Calculated properties

When tetragonal Sc3Ti3Ru2Al4 in I4/mmm, #139 is calculated with GGA-PBEsol, the minimum optical phonon frequency ω_min at the Γ point (imaginary modes negative) is 125.0 cm-1.
When In on the Ga site in cubic ordered In0.125Ga0.875As in F-43m, #216 (4b lattice site, (x, y, z) = (0.5, 0.5, 0.5), growth limit where this defect forms most easily) is calculated with r2SCAN with HSE06 band edges, the formation energy (E_F = E_g/2) is 0.04 eV.
When rhombohedral LaY2Pd2Al7 in R-3m, #166 is calculated with r²SCAN, the shear modulus G is 64.4 GPa, the Young's modulus is 158 GPa, the Poisson's ratio σ is 0.23, the ρ_calc is 5.13 g/cm³, the inverse volume compressibility is 96.3 GPa and the universal anisotropy index A^U is 0.03.
We ran r2SCAN+rVV10 on RbBr(110) deposited on InS(100) and found that its separation work is 0.101 J/m^2, its smallest cross-interface atomic separation is 3.28 Å and its interface dipole potential is -0.274 eV.
We ran r2SCAN+rVV10 on cubic indium(II) telluride in Pm-3m, #221 and found that its net spin moment is 0.00 μB per atom.
We ran r²SCAN on YSc4Mg5 in P4/mmm and found that its volume is 24.2 Å³/atom.
When orthorhombic Rb2CrBr2Cl2 in Cmce, #64 is calculated with r2SCAN+U+rVV10, the EFG V_zz (Rb) is 0.033 ×10²¹ V/m², the Rb quadrupolar asymmetry parameter η_Q is 0.24, the magnitude of the Rb quadrupole coupling constant is 0.106 MHz, the highest zero-field quadrupole resonance frequency of the Rb nuclei is 0.053 MHz, the EFG V_zz (Cr) is -5.08 ×10²¹ V/m² and the Cr quadrupolar asymmetry parameter η_Q is 0.21.
We ran r²SCAN on tetragonal Mg5Ga3 in I4/mcm, #140 and found that its theoretical E_gap is 0.00 eV.
We ran r2SCAN+rVV10 on Cs2CeCu2Se4 in C2/m and found that its distance to the convex hull is 0.0 meV per atom, its cohesive energy (E_coh) is 4.07 eV per atom and its ρ_calc is 5.66 g/cm³.
We ran r²SCAN on orthorhombic Nb5Rh6Cu in Immm, #71 and found that its EFG V_zz (Cu) is 2.22 ×10²¹ V/m², its Cu quadrupolar asymmetry parameter η_Q is 0.69, its magnitude of the Cu quadrupole coupling constant is 11.8 MHz and its highest zero-field quadrupole resonance frequency of the Cu nuclei is 6.34 MHz.
When tetragonal ordered CdSe0.5Te0.5 in I-42d, #122 (pressure: 1.5 GPa) is calculated with SevenNet-0+D3(BJ) (machine-learned potential), the volume is 30.6 Å³/atom.
When a cubic hafnium dodecaboride(1 0 0) slab in Fm-3m, #225 (top layer 4 B, then 4 B and, on the other side, top layer HfB4, then 4 B) is calculated with r²SCAN, the mean surface energy γ is 2.59 J/m^2 and the average tensile surface stress (τ_11 + τ_22)/2 is 2.2 N/m.
We ran r2SCAN+U on monoclinic YbCu2Mo3O12 in P2_1/m, #11 and found that its Bader partial charge averaged over Yb sites is 2.16 e, its Bader partial charge averaged over Cu sites is 1.16 e, its Bader partial charge averaged over Mo sites is 2.78 e and its Bader partial charge averaged over O sites is -1.07 e.
When N on Te's site in Cd4TeSe3 in R3m (in the growth that favours it most) is calculated with r2SCAN+rVV10 with HSE06 band edges, the formation energy (charge 0, Fermi level at VBM) is 2.87 eV and the formation energy (charge -1, Fermi level at VBM) is 2.95 eV.
When cubic Ce6PuCoTl2 in Fm-3m, #225 is calculated with r²SCAN, the Ce 5d PDOS at E_F (states/eV/Ce atom) is 0.60, the Ce 4f PDOS at E_F (states/eV/Ce atom) is 0.81, the Pu 6d PDOS at E_F (states/eV/Pu atom) is 0.21, the Pu 5f PDOS at E_F (states/eV/Pu atom) is 0.61, the Co 3d PDOS at E_F (states/eV/Co atom) is 0.12 and the Tl 6s PDOS at E_F (states/eV/Tl atom) is 0.014.
We ran r2SCAN+SOC on a neutral Sn vacancy (site 2 of 2) in tetragonal Ag12InSn3 in P4/mmm, #123 (32 atoms per supercell, pure elements as reference) (remark: doubtful: it includes the strain energy of another functional's geometry) and found that its formation enthalpy is 0.52 eV.
When monoclinic NbW4Mo in C2/m, #12 is calculated with r²SCAN, the bulk elastic modulus is 287 GPa.
When monoclinic GaY2BP4 in Pm, #6 (lattice parameters set to GaIn2BP4 values) is calculated with PET-OMat-S (machine-learned potential), the minimum optical phonon frequency ω_min at the Γ point (imaginary modes negative) is 39.50 cm-1.
We ran r²SCAN on SrFe2Al9 in P6/mmm and found that its C11 is 140 GPa, its C12 is 63.0 GPa, its C13 is 49.2 GPa, its C33 is 130 GPa and its C44 is 74.9 GPa.
When monoclinic La8IrSn2 in C2/m, #12 is calculated with r²SCAN, the EFG V_zz (Sn) is -5.87 ×10²¹ V/m² and the Sn quadrupolar asymmetry parameter η_Q is 0.80.
We ran r²SCAN on Ta8B11 in Imm2 and found that its formation energy from the elements is -0.80 eV per atom.
We ran r2SCAN+rVV10 on triclinic C11H12N2O3S in P-1, #2 and found that its distance to the convex hull is 222 meV per atom, its cohesive energy (E_coh) is 4.85 eV per atom and its ρ_calc is 1.58 g/cm³.
When HP-potassium triborate in C2/c, #15 is calculated with r²SCAN, the specific heat at constant volume at 298 K is 0.789 J/(g K).
We ran BLYP on hexagonal LaZnGe in P6/mmm, #191 (remark: doubtful: it includes the strain energy of another functional's geometry) and found that its formation energy from the elements is -0.47 eV per atom.